PET-MAD-S 1.6 (machine-learned potential) run on Pt₂BaAs₂ [No. 139], Si_As, 1 in every 10 substituted finished: substitution energy = -0.02 eV
mBEEF run on NiLaSb [No. 194], Bi_Sb, 1 in every 8 substituted (remark: doubtful: it includes the strain energy of another functional's geometry) finished: substitution energy = 0.75 eV
GAM run on Zr₅Te₆ [No. 164], K_Zr (site 1 of 4), 1 in every 15 substituted (remark: doubtful: it includes the strain energy of another functional's geometry) finished: substitution energy = 2.25 eV
DFT (PBEsol) run on HfTiN2O [I4mm], Ga substituting for Ti, 1 in 5 finished: substitution energy = 5.21 eV
HSE06 hybrid DFT run on monoclinic zinc molybdate, Hg_Zn, 1 in every 4 substituted (remark: doubtful: it relaxed to a cell whose proportions differ from the given one's by over 8%) finished: substitution energy = 2.96 eV
SOGGA run on Au₂RhSc [No. 139], Hf_Sc, 1 in every 9 substituted (remark: doubtful: it includes the strain energy of another functional's geometry) finished: substitution energy = -0.32 eV
DFT (PBEsol) run on magnesium peroxide (MgO₂) [No. 205], Ca_Mg, 1 in every 16 substituted finished: substitution energy = -0.32 eV
r2SCAN+rVV10 run on In₃Ni₂ [No. 164], Ti_Ni, 1 in every 12 substituted (remark: doubtful: it includes the strain energy of another functional's geometry) finished: substitution energy = 1.06 eV
r2SCAN+D3(BJ) run on Sr₃GeO [No. 74], As_Ge, 1 in every 8 substituted finished: substitution energy = -0.79 eV
r2SCAN meta-GGA run on WNbSi₂C₄ [No. 156], N_C (next to 1 Si and 3 W), 1 in every 16 substituted finished: substitution energy = -1.56 eV
PET-OMAD-S (machine-learned potential) run on InZn₃Pt₄Sr₂ [No. 115], Tl_In, 1 in every 4 substituted finished: substitution energy = 0.76 eV
PET-OMat-S (machine-learned potential) run on RuNb₅ [No. 12], Mo_Nb (site 1 of 3), 1 in every 20 substituted finished: substitution energy = 0.36 eV
AM05 run on AgCsTeS₃ [No. 14], Sb_S (site 3 of 3), 1 in every 12 substituted (remark: doubtful: it includes the strain energy of another functional's geometry) finished: substitution energy = 1.68 eV
r2SCAN meta-GGA run on W₄VCN₄ [No. 156], P_N (site 4 of 4), 1 in every 16 substituted finished: substitution energy = 1.33 eV
BEEF-vdW run on Hf₄N₅ [No. 87], B_N (4-fold site), 1 in every 20 substituted (remark: doubtful: it includes the strain energy of another functional's geometry) finished: substitution energy = 4.05 eV
r2SCAN meta-GGA run on AlSc₂Y [No. 99], Pb_Al, 1 in every 8 substituted finished: substitution energy = -0.05 eV
HSE06 hybrid DFT run on RbAgO2 [Pmmm], N substituting for O, 1 in 16 finished: substitution energy = 3.70 eV
optPBE-vdW run on Ti2ZnN [P63/mmc], W substituting for Ti, 1 in 16 finished: substitution energy = 1.92 eV
r2SCAN meta-GGA run on AlGaPt₂Sr [No. 119], Ir_Pt, 1 in every 10 substituted finished: substitution energy = 0.86 eV
r2SCAN+rVV10 run on hafnium oxide (HfO₂) [No. 137], Rh_Hf, 1 in every 8 substituted (remark: doubtful: it includes the strain energy of another functional's geometry) finished: substitution energy = 10.32 eV
r2SCAN+D4 run on AgNCO [No. 11], P_O, 1 in every 8 substituted finished: substitution energy = 1.52 eV
vdW-DF2 run on ordered ScSe₀.₈S₀.₂ [No. 87], Cl_Se, 1 in every 12 substituted (remark: doubtful: it includes the strain energy of another functional's geometry) finished: substitution energy = 0.55 eV
DFT-LDA run on SnCuAg₂Se₄ [No. 82], Fe_Cu, 1 in every 4 substituted (remark: doubtful: it includes the strain energy of another functional's geometry) finished: substitution energy = 0.07 eV
HSE06 hybrid DFT run on Co₂CrW [No. 123], Ta_W, 1 in every 8 substituted finished: substitution energy = -0.61 eV